| compound | symmetry | system | functional | remark | result | lab value |
|---|---|---|---|---|---|---|
| Ag1 As2 Ba1 Cu1 | I-4m2 | - | r2SCAN | - | maximum ρλ over the transport axes 37.2 ×10⁻¹⁶ Ω m² | - |
| Ba3 S2 Se5 Th1 | Imm2 | Br_S defect | r2SCAN+rVV10 with HSE06 band edges | - | emission bandwidth at 300 K for electron capture by a center of charge 0 0.42 eV | - |
| Ag3(AsO4)2 | P21/c | - | r2SCAN | without LO-TO splitting | top zone-centre optical mode 827 cm-1 | - |
| Cu6 Mn1 Zn2 | C2/m | - | r2SCAN | - | ⟨q_Bader⟩(Mn) 0.60 e; ⟨q_Bader⟩(Cu) -0.14 e; ⟨q_Bader⟩(Zn) 0.12 e | - |
| amorphous Y0.7B0.3O1.5 on 4H-SiC | - | - | r2SCAN | a learned potential made the glass | insulator density 4.360 g cm⁻³; optical dielectric constant of the insulator 3.349 | - |
| In1 Si1 Te3 | P-31m | - | r2SCAN+rVV10 | - | bulk modulus divided by modulus of rigidity 1.72; compressional wave velocity 2.95 km s⁻¹; shear wave velocity 1.69 km s⁻¹; average elastic wave velocity v_m 1.88 km s⁻¹; Θ_D 177 K; minimum lattice thermal conductivity κ_min 0.35 W m-1 K-1 | - |
| F8 Ni2 Sr1 | C2 | - | r2SCAN+U | - | average electron effective mass 4.30 m_0 | - |
| Ag2Mo3OSe6 | P-62m | - | r2SCAN | - | ⟨q_Bader⟩(Ag) 0.38 e; ⟨q_Bader⟩(Mo) 1.01 e; ⟨q_Bader⟩(O) -0.86 e; ⟨q_Bader⟩(Se) -0.49 e | - |
| Al1 Ga1 Re2 Si2 | P2_1/m | 2/2 superlattice | HSE06 | - | ΔE_f -0.54 eV per atom | - |
| Cs4 H10 Mg3 | Cmce | - | r2SCAN | - | electron Fröhlich parameter α_e 1.99; electron polaron binding energy E_p 170 meV; effective mass of the electron polaron 0.87 m_0; α_h 4.23; hole-polaron binding energy E_b 380 meV | - |
| Al1.5Rh0.5O3 | R-3c | random solid solution | r2SCAN | - | mean separation between nearest-neighbor aluminum and oxygen atoms 1.93 Å; mean separation between nearest-neighbor rhodium and oxygen atoms 2.03 Å | - |
| Co1 O6 U2 | P321 | - | HSE06 | - | magnitude of the largest Co magnetic moment within atomic spheres 2.63 μB; magnitude of the largest U magnetic moment within atomic spheres 0.92 μB | - |
| Ba1 Rh1 Si1 | P2_13 | - | PBEsol | - | ΔE_f -0.65 eV per atom | - |
| Ag1 Cl3 Cs1 Li1 | Cmcm | - | r2SCAN+rVV10 shifted to the HSE06 gap | - | static refractive index n(0) 1.74; high-frequency dielectric constant ε_∞ 3.02; index of refraction at 589 nm 1.76; long-wavelength refractive-index anisotropy 0.022; Δn(589 nm) 0.025; Abbe number 41 | - |
| Bi2 O3 | P-42_1c | - | WC | doubtful | hole effective mass (harmonic mean over directions) 2.014 m_0 | - |
| Co3O4 | Fd-3m | - | r2SCAN | - | ΔE_f -1.36 eV per atom | formation enthalpy -1.319 eV/atom |